Computed values

With r²SCAN+rVV10 with HSE06 band edges, we obtain for magnesium aluminate (111) [Fd-3m] contacted by indium monotelluride (111) [Fm-3m] (remark: this method failed a lab check: a barrier's change between two metals on one substrate) an electron barrier of 4.15 eV and a hole barrier of 3.12 eV.
Calculations on Mn2NiO6 (C2/m) with r²SCAN+U+rVV10 yield an electrons per atom (filled shells, Ni 3d) of 8.0, a band centre from the valence band top (filled shells, Ni 3d) of -3.71 eV, an electrons per atom (filled shells, Mn 3d) of 4.8, a band centre from the valence band top (filled shells, Mn 3d) of -3.80 eV, an electrons per atom (filled shells, O 2p) of 4.8 and a band centre from the valence band top (filled shells, O 2p) of -2.92 eV.